compound  space group  system  method  remark  result
(NH₃OH)C₃H₂O₂N₉  No. 1  -  r2SCAN+rVV10  -  electrons per atom (filled shells, C 2p) 1.8; band centre from the valence band top (filled shells, C 2p) -6.51 eV; electrons per atom (filled shells, H 1s) 0.4; band centre from the valence band top (filled shells, H 1s) -8.06 eV; electrons per atom (filled shells, O 2p) 4.5; band centre from the valence band top (filled shells, O 2p) -4.04 eV
In3GaPSb3  R3m  at 0.5 GPa  PBEsol  -  volume 30.4 Å³ per atom
BaPbSn₂O₆  No. 25  -  SevenNet-l3i5 (machine-learned potential)  -  volume 14.5 Å³ per atom
MgBeSe₂  No. 122  interstitial H atom  r2SCAN with HSE06 band edges  -  transition level above valence band (+1/-1) 1.68 eV; transition level below conduction band (+1/-1) 1.97 eV
LiO₂  No. 61  -  r²SCAN  -  gap slope with pressure -2.8 meV/GPa; theoretical gap slope with log volume 0.16 eV; theoretical least direct gap slope with log volume 0.16 eV; hydrostatic bulk modulus 57.0 GPa
BaZrO₃(110)/Ba₂BiSbO₆(11-20)  -  -  r2SCAN+rVV10  -  work of separation 2.40 J/m²; shortest distance across 2.04 Å; interface dipole -0.200 eV
RbTbCdTe₃  No. 63  T = 300 K  r2SCAN+rVV10  -  cubic forces at classical thermal displacements percent of harmonic 22; four phonon percent of heat carrying phonons scattering 15; tunnelling percent of conductivity 8
Zr3Cu4Si2  P-62m  -  r²SCAN  -  resistivity times mean free path along worst axis 31.9 ×10⁻¹⁶ Ω m²
AgZnAl  No. 156  -  r²SCAN  -  bulk modulus 97 GPa
ScIr₂Ga  No. 225  -2% (110) biaxial strain  WC  -  density of states within about 0.2 eV of the Fermi level 0.114 states/eV per atom
YMg3Hf12C4N12  Im-3m  -  r²SCAN  -  bulk modulus 246 GPa
CdZn₄SeTe₄  No. 44  -  PBEsol  doubtful  static dielectric constant 11.5